r2SCAN+U gives Sr₂Cu(BO₃)₂ [C2/m] a maximum integrated spin magnetization within an atomic sphere of 0.68 μB.
r2SCAN+U predicts that FrMnAlF₆ [Imma] has a maximum integrated spin magnetization within an atomic sphere of 4.23 μB, an avg. spin splitting (VBM − 1 eV to VBM) of 0.006 eV, a mean spin-splitting energy over the first 1 eV of the unoccupied bands of 0.011 eV and a stabilization energy of the best altermagnetic state over the best competing magnetic state of 0.0 meV per magnetic atom.